NiVCaAs2 (#119) / MACE-MPA-0 (machine-learned potential) / lowest optical phonon at the zone centre (negative if imaginary) 83.81 cm⁻¹